## Zr5Ru4Ir [P4/mmm]
r2SCAN results
remark: metallic, and in good metals electrons carry most of the heat
bulk modulus divided by modulus of rigidity: 2.45
longitudinal wave velocity: 5.48 km s⁻¹
transverse sound velocity: 2.82 km s⁻¹
average speed of sound: 3.15 km s⁻¹
Debye temperature (Θ_D): 362 K
minimum lattice thermal conductivity κ_min: 0.92 W m-1 K-1

## InUI6 [C2/m]
HSE06 results
theoretical min. direct gap: 0.16 eV

## A15 V3Au [Pm-3n], Sb substituting for Au, 25% Sb
MS-B86bl results
average DOS within approximately ±0.4 eV of the Fermi level: 1.150 states/eV per atom

## HfTiCSi [Pmn21]
optB88-vdW results
remark: doubtful: it includes the strain energy of another functional's geometry
formation energy per atom: -0.5 eV per atom

## C4N4S3 [Pbcn]
r2SCAN + spin-orbit coupling results
SOC-induced valence-band spin splitting: 0.00 meV
linear spin-splitting coefficient for holes: 0.00 eV Å
conduction band spin-splitting energy: 0.00 meV
SOC-induced spin-splitting parameter α (conduction band): 0.00 eV Å

## defect chalcopyrite CdGa2Te4, holes
r2SCAN + spin-orbit coupling results
thermopower S with 1e+18 carriers/cm³ at 600 K: 562 uV/K
thermopower S with 1e+19 carriers/cm³ at 600 K: 369 uV/K
thermopower S with 1e+20 carriers/cm³ at 600 K: 201 uV/K
thermopower S with 1e+21 carriers/cm³ at 600 K: 76 uV/K

## In4Se3 [Pnnm], H interstitial, in the growth that favours it most
r2SCAN+rVV10 with HSE06 band edges results
defect formation energy E^f for a mid-gap Fermi level: 1.05 eV

## Hf2Zr6Fe [P-62m]
r2SCAN results
Drude plasma energy ħΩ_p: 3.14 eV
root mean square (RMS) electron velocity on the Fermi surface: 2.61 ×10⁵ m/s
figure of merit ρ_0λ: 14.4 ×10⁻¹⁶ Ω m²
smallest principal plasma frequency: 1.45 eV
plasma frequency along the direction where it is highest: 5.04 eV
product of bulk resistivity and mean free path (ρ_0λ) along the optimal axis: 5.99 ×10⁻¹⁶ Ω m²

## Ni2In-type CaF2
r2SCAN results
theoretical min. direct gap: 6.94 eV
experimental value: CaF2 (fluorite, Fm-3m): smallest direct gap = 11.7 eV (single crystal, Γ15-Γ1 interband transition, above exciton peak, reflection spectra)

## SrMg2MoN4 [Pmn21]
r2SCAN results
elastic tensor component C11: 189 GPa
elastic tensor component C12: 109 GPa
elastic tensor component C13: 91.8 GPa
elastic tensor component C22: 126 GPa
elastic tensor component C23: 53.0 GPa
elastic tensor component C33: 175 GPa

## HfNiCuSi2 [I-4m2]
r2SCAN results
density of states at the Fermi level: 0.24 per eV per atom

## BaMgSnWO6 [R3m]
r2SCAN results
V/N: 13 Å^3/atom

## PbZrO3 [Pnma], holes
HSE06 + spin-orbit coupling results
thermopower S with 1e+18 carriers/cm³ at 600 K: 665 uV/K
thermopower S with 1e+19 carriers/cm³ at 600 K: 467 uV/K
thermopower S with 1e+20 carriers/cm³ at 600 K: 274 uV/K
thermopower S with 1e+21 carriers/cm³ at 600 K: 109 uV/K

## klebelsbergite (Sb4O4(SO4)(OH)2), missing O atom, site 4a at 0.12 0.49 0.59
r2SCAN with HSE06 band edges results
remark: further charges may be stable
E_ZPL (hole capture, initial charge +1): 2.33 eV
structural relaxation energy after a defect of charge +1 captures a hole: 1.82 eV
mean phonon energy ħω for hole capture at q = +1: 36 meV
crossing-point barrier for nonradiative multiphonon hole capture by the center in charge state +1: 0.04 eV

## C9H14N3O10S3Sm [P-1]
r2SCAN+rVV10 results
elastic tensor component C44: 11.8 GPa
elastic tensor component C55: 8.7 GPa
elastic tensor component C66: 13.3 GPa
elastic tensor component C14: 5.6 GPa
elastic tensor component C15: -1.6 GPa
elastic tensor component C16: 4.1 GPa

## Zr3GeO8 [I-42m], substitutional F on the O site, site 8i at 0.21 0.21 0.41, in the growth that favours it most
r2SCAN with HSE06 band edges results
remark: further charges may be stable
charge-state +1 formation energy (E_F at the VB maximum): -2.61 eV
charge-state -1 formation energy (E_F at the VB maximum): 6.39 eV

## BaSrAu3Pb4As [Pmm2], on the lattice of BaSrAu3Al4As
PBEsol results
remark: doubtful
average DOS within approximately ±0.2 eV of the Fermi level: 0.320 states/eV per atom

## Ru2Co3Ni2 [Cm], (010) surface, 5.3 Å film
PBEsol results
specific surface energy: 3.1 J/m2

## Sc2PdCu [Fm-3m]
r2SCAN results
d_NN(Sc–Cu): 2.83 Å
d_NN(Sc–Pd): 2.83 Å

## Bi4V2O11 [Cm]
r2SCAN results
electron band mass: 4.40 mₑ

## CsCl-type RuSi [Pm-3m], dilute Ag solute
r2SCAN results
remark: it replaces Si
enthalpy of solution at saturation: 0.97 eV
volume difference relative to the pure host: 5.1 Å³ per solute atom

## LaNiPdSn2 [P4/nmm]
r2SCAN results
ρ_calc: 8.31 g/cm3

## hexagonal HfB2(0001)/cubic Ca(100) junction, lattice match 3
r2SCAN+rVV10 results
interface separation energy: 3.47 J/m2
minimum distance across the interface d_min: 2.54 Å
work function of HfB2 minus that of Ca: 3.29 eV

## Ni5O4(AsO4)2 [C2/m], (110) surface, top layer half a layer of Ni, then O
r2SCAN results
local moment on the nickel atoms nearest the surface: 0.48 Bohr magnetons